BiPtPd$_{5}$Gd (#123) by r2SCAN → conventional cell volume 138.8 Å³, number of formula units Z 1, volume per atom 17.35 Å³
Sb$_{2}$NAs (#115) by PBE → conventional cell volume (Z = 1) 99.86 Å³
InTaF8 (P-3c1) by r2SCAN+rVV10 → conventional cell volume 528.8 Å³, number of atoms in the cell 40, volume per atom 13.22 Å³
Y2Ni (C2/m) by r2SCAN → conventional cell volume (12 atoms) 294.4 Å³
Ba2CdGe2O7 (P-421m) by r2SCAN → conventional cell volume 415.4 Å³, number of atoms in the cell 24
KTaO3 (Pm-3m) by HSE06 → conventional cell volume 63.34 Å³, number of formula units Z 1
Zn$_{12}$Mg$_{12}$Tl$_{2}$Te$_{13}$Se$_{13}$ (#1) by HSEsol → conventional cell volume 1440 Å³, number of formula units Z 1, volume per atom 27.69 Å³
Mg6Pt5Zn (P2/m) by r2SCAN → conventional cell volume 188.8 Å³, number of formula units Z 1, volume per atom 15.73 Å³
zinc-blende AlN by PBE → conventional cell volume 85.57 Å³, number of formula units Z 4
CuZr3S6 (P31m) by r2SCAN → conventional cell volume 210.9 Å³, number of formula units Z 1
Pd$_{2}$Te$_{3}$ (#166) by rev-vdW-DF2 → conventional cell volume (hexagonal axes) 715.0 Å³, number of formula units Z 6
GaTaO4 (C2/m) by r2SCAN → conventional cell volume (Z = 4) 298.3 Å³, volume per atom 12.43 Å³
VTiHf$_{2}$O$_{8}$ (#111) by PBE → conventional cell volume 126.3 Å³, number of formula units Z 1, volume per atom 10.52 Å³
Ba3Sr9Bi4I12 (Pm-3n) by r2SCAN+rVV10 → conventional cell volume 2480 Å³, number of atoms in the cell 56, volume per atom 44.28 Å³
RhKSe$_{2}$ (#166) by r2SCAN → conventional cell volume (hexagonal axes, 12 atoms) 274.5 Å³
YKF$_{2}$I$_{2}$ (#160) by PBE+D3(BJ) → conventional cell volume (hexagonal axes) 488.9 Å³, number of formula units Z 3